Simulation summary

C20H28CuNa2O26 (C2/m) was studied in hybrid DFT (HSE06), where its calculated band gap equals 3.6 eV. Within hybrid DFT (HSE06), RbTlPu$_{2}$Cl$_{8}$ (No. 10) is found to have a calculated band gap of 3.6 eV.